Calculated properties

At the MACE-MPA-0 (machine-learned potential) level, TiTaNb3 [C2/m, no. 12] shows a cell volume of 361.0 Å³ and a number of formula units Z of 4. According to HSE06, Co2ZrSi2 [I4/mmm, no. 139] has a volume of the conventional unit cell of 131.1 Å³ and a number of formula units Z of 2. At the PET-OMat-S (machine-learned potential) level, MnIrB2P2 [P1, no. 1] (remark: doubtful) shows a unit cell volume of 68.06 Å³ and a number of formula units Z of 1. According to GGA-PBEsol, ordered Rb0.5K0.5AuSe0.75S0.25 [Imm2, no. 44] has a conventional cell volume of 721.3 Å³ and a number of atoms in the cell of 24. According to PET-OMAD-S (machine-learned potential), Na2Pb2S3 [C2/m, no. 12] has a unit cell volume of 396.8 Å³ and a number of atoms in the cell of 14. At the r²SCAN+rVV10 level, nickel dibromide (NiBr2) [I41/amd, no. 141] shows a unit-cell volume (Z = 4) of 276.2 Å³. At the HSE06 level, CdSc3C [Pm-3m, no. 221] shows a unit-cell volume (5 atoms) of 94.44 Å³. At the r²SCAN level, BaCoN3 [C2/m, no. 12] shows a unit cell volume (Z = 4) of 376.8 Å³ and a volume per atom of 18.84 Å³. At the MACE-MPA-0 (machine-learned potential) level, Mg8S3O2SeTe2 [Pmm2, no. 25] (remark: doubtful: it relaxed to a cell whose proportions differ from the given one's by over 8%) shows a unit-cell volume (16 atoms) of 361.1 Å³ and a volume per atom of 22.57 Å³. According to r²SCAN+SOC, La2SnSe [P4/mmm, no. 123] has a unit cell volume (4 atoms) of 129.5 Å³. At the r²SCAN level, MgAg6Al [P4/mmm, no. 123] shows a unit cell volume of 136.2 Å³ and a number of formula units Z of 1. At the r²SCAN level, LuCu5S4 [C2/c, no. 15] shows a unit-cell volume (40 atoms) of 660.0 Å³. According to r²SCAN, Li4Sr2YAlSiN6 [Cm, no. 8] has a cell volume of 383.7 Å³ and a number of atoms in the cell of 30. According to r²SCAN, HgPbSn4TeSSe4 [Cmmm, no. 65] has a conventional cell volume (Z = 2) of 660.0 Å³. At the PBEsol+D3 level, SOI2 [P21/m, no. 11] shows a cell volume of 216.0 Å³, a number of atoms in the cell of 8 and a volume per atom of 27.00 Å³. At the r²SCAN level, InGa3PSb3 [Pmm2] shows a conventional cell volume of 223.1 Å³, a number of atoms in the cell of 8 and a volume per atom of 27.89 Å³. At the revTPSS level, LiF2H [R-3m, no. 166] shows a unit cell volume (hexagonal axes) of 100.4 Å³ and a number of formula units Z of 3. At the GGA-PBEsol level, PdSn [Pnma, no. 62] shows a conventional cell volume (Z = 4) of 151.4 Å³. According to r²SCAN+U, ZnCrF4 [Cmmm] has a unit-cell volume (12 atoms) of 144.7 Å³. According to rev-vdW-DF2, TiBrF3 [Cmc21, no. 36] has a conventional cell volume (20 atoms) of 372.2 Å³. At the MACE-MPA-0 (machine-learned potential) level, CdIn2SnO6 [P-6m2, no. 187] shows a unit cell volume of 144.4 Å³ and a number of atoms in the cell of 10. At the PET-MAD-S 1.6 (machine-learned potential) level, Nb2S5 [Pbam, no. 55] shows a unit-cell volume (14 atoms) of 385.4 Å³. According to MACE-MPA-0 (machine-learned potential), TiSi3O8 [Cmmm, no. 65] has a unit-cell volume (Z = 2) of 207.0 Å³ and a volume per atom of 8.623 Å³. According to r²SCAN, LaAlTeO6 [P-31c, no. 163] has a unit-cell volume (18 atoms) of 233.3 Å³. According to r²SCAN, ZnLaScO4 [I4mm] has a cell volume of 177.6 Å³ and a number of atoms in the cell of 14. According to r²SCAN, Zr5AlSn3 [P63/mcm, no. 193] has a cell volume (Z = 2) of 387.7 Å³. According to MACE-MPA-0+D3(BJ) (machine-learned potential), C2N2O6S2 [C2/c, no. 15] (remark: doubtful: it relaxed to a cell whose proportions differ from the given one's by over 8%) has a unit-cell volume (Z = 4) of 696.3 Å³ and a volume per atom of 14.51 Å³. According to r²SCAN, BaAl2Te4 [P4/nbm] has a unit cell volume of 504.6 Å³ and a number of atoms in the cell of 14. At the revPBE level, Ga3PAs2 [Imm2, no. 44] shows a unit cell volume of 281.7 Å³ and a number of formula units Z of 2. According to r²SCAN, KPaF6 [P-31c] has a unit-cell volume of 420.8 Å³ and a number of atoms in the cell of 16. At the GGA-PBEsol level, scandium(III) telluride (Sc2Te3) [R-3c, no. 167] shows a cell volume V (hexagonal axes) of 876.7 Å³ and a number of formula units Z of 6. At the r²SCAN level, YPd6Zn5 [Cmmm, no. 65] shows a unit cell volume of 362.5 Å³ and a number of atoms in the cell of 24.